Simulation summary

| compound | space group | functional | result |
|---|---|---|---|
| vanadium molybdenum silicide VMo2Si6 | C222 | r2SCAN meta-GGA | plasma frequency 1.93 eV; rms Fermi velocity 2.76 ×10⁵ m/s; resistivity times mean free path 38.8 ×10⁻¹⁶ Ω m²; lowest plasma frequency 1.48 eV; highest plasma frequency 2.56 eV; resistivity times mean free path along best axis 22.4 ×10⁻¹⁶ Ω m² |
| Pd8B2Sb | C2/m | r2SCAN meta-GGA | plasma frequency 4.40 eV; rms Fermi velocity 5.42 ×10⁵ m/s; resistivity times mean free path 14.5 ×10⁻¹⁶ Ω m²; lowest plasma frequency 3.83 eV; highest plasma frequency 4.81 eV; resistivity times mean free path along best axis 11.9 ×10⁻¹⁶ Ω m² |
| CoRuAs6 | C2/m | r2SCAN meta-GGA | plasma frequency 1.75 eV; rms Fermi velocity 2.20 ×10⁵ m/s; resistivity times mean free path 41.2 ×10⁻¹⁶ Ω m²; lowest plasma frequency 1.46 eV; highest plasma frequency 1.96 eV; resistivity times mean free path along best axis 35.7 ×10⁻¹⁶ Ω m² |
| intermetallic Sc6Rh5Pd | Immm | r2SCAN meta-GGA | plasma frequency 4.56 eV; rms Fermi velocity 5.27 ×10⁵ m/s; resistivity times mean free path 13.5 ×10⁻¹⁶ Ω m²; lowest plasma frequency 3.69 eV; highest plasma frequency 4.94 eV; resistivity times mean free path along best axis 11.9 ×10⁻¹⁶ Ω m² |
| lanthanum bismuth antimonide LaBi2Sb2 | Cmcm | r²SCAN+rVV10 | plasma frequency 3.62 eV; rms Fermi velocity 6.49 ×10⁵ m/s; resistivity times mean free path 26.6 ×10⁻¹⁶ Ω m²; lowest plasma frequency 1.46 eV; highest plasma frequency 4.70 eV; resistivity times mean free path along best axis 16.8 ×10⁻¹⁶ Ω m² |
| Ni7GaSb2As2 | I4/mmm | r2SCAN meta-GGA | plasma frequency 4.12 eV; rms Fermi velocity 5.48 ×10⁵ m/s; resistivity times mean free path 17.3 ×10⁻¹⁶ Ω m²; lowest plasma frequency 1.85 eV; highest plasma frequency 4.87 eV; resistivity times mean free path along best axis 12.7 ×10⁻¹⁶ Ω m² |
| intermetallic BaZn2Sn2 | P4/nmm | r2SCAN meta-GGA | plasma frequency 4.67 eV; rms Fermi velocity 9.58 ×10⁵ m/s; resistivity times mean free path 24.1 ×10⁻¹⁶ Ω m²; lowest plasma frequency 1.92 eV; highest plasma frequency 5.56 eV; resistivity times mean free path along best axis 17.8 ×10⁻¹⁶ Ω m² |
| Heusler Ni2TiGa | Fm-3m | r2SCAN meta-GGA | plasma frequency 4.11 eV; rms Fermi velocity 3.07 ×10⁵ m/s; resistivity times mean free path 9.41 ×10⁻¹⁶ Ω m² |
| intermetallic Ca4Au3Al | Pmm2 | r2SCAN meta-GGA | plasma frequency 3.63 eV; rms Fermi velocity 4.51 ×10⁵ m/s; resistivity times mean free path 18.7 ×10⁻¹⁶ Ω m²; lowest plasma frequency 2.81 eV; highest plasma frequency 4.35 eV; resistivity times mean free path along best axis 14.1 ×10⁻¹⁶ Ω m² |
| intermetallic Ta4W3 | Cm | r2SCAN meta-GGA | plasma frequency 6.10 eV; rms Fermi velocity 5.70 ×10⁵ m/s; resistivity times mean free path 8.19 ×10⁻¹⁶ Ω m²; lowest plasma frequency 5.04 eV; highest plasma frequency 7.12 eV; resistivity times mean free path along best axis 5.83 ×10⁻¹⁶ Ω m² |
| SrLaIn | P63/mmc | r2SCAN meta-GGA | plasma frequency 0.89 eV; rms Fermi velocity 3.45 ×10⁵ m/s; resistivity times mean free path 230 ×10⁻¹⁶ Ω m²; lowest plasma frequency 0.87 eV; highest plasma frequency 0.93 eV; resistivity times mean free path along best axis 193 ×10⁻¹⁶ Ω m² |
| intermetallic Ca2Ag4Ga3Sn | P-4m2 | r2SCAN meta-GGA | plasma frequency 5.42 eV; rms Fermi velocity 7.50 ×10⁵ m/s; resistivity times mean free path 13.2 ×10⁻¹⁶ Ω m²; lowest plasma frequency 2.86 eV; highest plasma frequency 6.32 eV; resistivity times mean free path along best axis 9.86 ×10⁻¹⁶ Ω m² |
| WMo3Te2S6 | P-6m2 | r²SCAN+rVV10 | plasma frequency 0.53 eV; rms Fermi velocity 1.80 ×10⁵ m/s; resistivity times mean free path 348 ×10⁻¹⁶ Ω m²; lowest plasma frequency 0.00 eV; highest plasma frequency 0.65 eV; resistivity times mean free path along best axis 232 ×10⁻¹⁶ Ω m² |
| B2 RhZn | - | r2SCAN meta-GGA | plasma frequency 7.38 eV; rms Fermi velocity 7.89 ×10⁵ m/s; resistivity times mean free path 7.34 ×10⁻¹⁶ Ω m² |
| Cu3TiTe2S2 | Cmm2 | r2SCAN meta-GGA | plasma frequency 2.21 eV; rms Fermi velocity 3.02 ×10⁵ m/s; resistivity times mean free path 32.2 ×10⁻¹⁶ Ω m²; lowest plasma frequency 1.12 eV; highest plasma frequency 3.44 eV; resistivity times mean free path along best axis 14.2 ×10⁻¹⁶ Ω m² |
| intermetallic Ca3Ir4Ga4 | I-43m | r2SCAN meta-GGA | plasma frequency 2.12 eV; rms Fermi velocity 3.08 ×10⁵ m/s; resistivity times mean free path 35.7 ×10⁻¹⁶ Ω m² |
| Sc4Si3 | I-43d | r2SCAN meta-GGA | plasma frequency 0.85 eV; rms Fermi velocity 2.08 ×10⁵ m/s; resistivity times mean free path 180 ×10⁻¹⁶ Ω m² |
| intermetallic MgNiAu6 | P4/mmm | r2SCAN meta-GGA | plasma frequency 5.88 eV; rms Fermi velocity 7.88 ×10⁵ m/s; resistivity times mean free path 12.0 ×10⁻¹⁶ Ω m²; lowest plasma frequency 5.65 eV; highest plasma frequency 6.30 eV; resistivity times mean free path along best axis 10.6 ×10⁻¹⁶ Ω m² |
| niobium cobalt silicide NbCoSi | P4/nmm | r2SCAN meta-GGA | plasma frequency 2.65 eV; rms Fermi velocity 3.01 ×10⁵ m/s; resistivity times mean free path 22.3 ×10⁻¹⁶ Ω m²; lowest plasma frequency 2.35 eV; highest plasma frequency 2.79 eV; resistivity times mean free path along best axis 20.7 ×10⁻¹⁶ Ω m² |
| lanthanum titanium nitride LaTiN2 | Pmmn | r2SCAN meta-GGA | plasma frequency 3.60 eV; rms Fermi velocity 4.21 ×10⁵ m/s; resistivity times mean free path 17.3 ×10⁻¹⁶ Ω m²; lowest plasma frequency 3.07 eV; highest plasma frequency 3.90 eV; resistivity times mean free path along best axis 15.2 ×10⁻¹⁶ Ω m² |
| intermetallic V6IrGa | Amm2 | r2SCAN meta-GGA | plasma frequency 2.53 eV; rms Fermi velocity 3.05 ×10⁵ m/s; resistivity times mean free path 26.3 ×10⁻¹⁶ Ω m²; lowest plasma frequency 2.01 eV; highest plasma frequency 2.81 eV; resistivity times mean free path along best axis 21.7 ×10⁻¹⁶ Ω m² |
| intermetallic Ta3Mn8In | P3m1 | r2SCAN meta-GGA | plasma frequency 1.05 eV; rms Fermi velocity 0.97 ×10⁵ m/s; resistivity times mean free path 48.1 ×10⁻¹⁶ Ω m²; lowest plasma frequency 1.00 eV; highest plasma frequency 1.14 eV; resistivity times mean free path along best axis 43.9 ×10⁻¹⁶ Ω m² |
| V2MoSe6 | C2/m | r²SCAN+rVV10 | plasma frequency 0.81 eV; rms Fermi velocity 1.92 ×10⁵ m/s; resistivity times mean free path 159 ×10⁻¹⁶ Ω m²; lowest plasma frequency 0.40 eV; highest plasma frequency 1.16 eV; resistivity times mean free path along best axis 84.2 ×10⁻¹⁶ Ω m² |
| intermetallic Ba3Rh2Zn4 | C2/m | r2SCAN meta-GGA | plasma frequency 2.66 eV; rms Fermi velocity 3.62 ×10⁵ m/s; resistivity times mean free path 27.0 ×10⁻¹⁶ Ω m²; lowest plasma frequency 2.27 eV; highest plasma frequency 2.89 eV; resistivity times mean free path along best axis 23.8 ×10⁻¹⁶ Ω m² |
| Pd7AgSe2 | I4/mmm | r2SCAN meta-GGA | plasma frequency 3.81 eV; rms Fermi velocity 3.69 ×10⁵ m/s; resistivity times mean free path 15.3 ×10⁻¹⁶ Ω m²; lowest plasma frequency 3.39 eV; highest plasma frequency 4.53 eV; resistivity times mean free path along best axis 13.3 ×10⁻¹⁶ Ω m² |
| Y4CuGe8 | Pmm2 | r2SCAN meta-GGA | plasma frequency 4.30 eV; rms Fermi velocity 6.84 ×10⁵ m/s; resistivity times mean free path 20.2 ×10⁻¹⁶ Ω m²; lowest plasma frequency 1.53 eV; highest plasma frequency 5.39 eV; resistivity times mean free path along best axis 13.0 ×10⁻¹⁶ Ω m² |
| MoSi2-type Ti2Zn | I4/mmm | r2SCAN meta-GGA | plasma frequency 3.89 eV; rms Fermi velocity 3.19 ×10⁵ m/s; resistivity times mean free path 11.0 ×10⁻¹⁶ Ω m²; lowest plasma frequency 3.54 eV; highest plasma frequency 4.06 eV; resistivity times mean free path along best axis 9.98 ×10⁻¹⁶ Ω m² |
| iron nickel antimonide FeNi5Sb | P4/mmm | r2SCAN meta-GGA | plasma frequency 2.43 eV; rms Fermi velocity 2.25 ×10⁵ m/s; resistivity times mean free path 22.4 ×10⁻¹⁶ Ω m²; lowest plasma frequency 1.85 eV; highest plasma frequency 2.68 eV; resistivity times mean free path along best axis 18.3 ×10⁻¹⁶ Ω m² |
| intermetallic TiPt5 | Cmmm | r2SCAN meta-GGA | plasma frequency 4.64 eV; rms Fermi velocity 4.02 ×10⁵ m/s; resistivity times mean free path 10.4 ×10⁻¹⁶ Ω m²; lowest plasma frequency 3.90 eV; highest plasma frequency 5.04 eV; resistivity times mean free path along best axis 8.90 ×10⁻¹⁶ Ω m² |
| ScNbS4 | C2/m | r²SCAN+rVV10 | plasma frequency 0.36 eV; rms Fermi velocity 1.91 ×10⁵ m/s; resistivity times mean free path 817 ×10⁻¹⁶ Ω m²; lowest plasma frequency 0.17 eV; highest plasma frequency 0.45 eV; resistivity times mean free path along best axis 600 ×10⁻¹⁶ Ω m² |
| intermetallic MgHf2Zr2 | Cmcm | r2SCAN meta-GGA | plasma frequency 2.18 eV; rms Fermi velocity 2.46 ×10⁵ m/s; resistivity times mean free path 28.7 ×10⁻¹⁶ Ω m²; lowest plasma frequency 1.73 eV; highest plasma frequency 2.70 eV; resistivity times mean free path along best axis 20.6 ×10⁻¹⁶ Ω m² |
| intermetallic Sr2AuGa3 | P-6m2 | r2SCAN meta-GGA | plasma frequency 4.23 eV; rms Fermi velocity 5.12 ×10⁵ m/s; resistivity times mean free path 16.6 ×10⁻¹⁶ Ω m²; lowest plasma frequency 2.76 eV; highest plasma frequency 4.80 eV; resistivity times mean free path along best axis 13.9 ×10⁻¹⁶ Ω m² |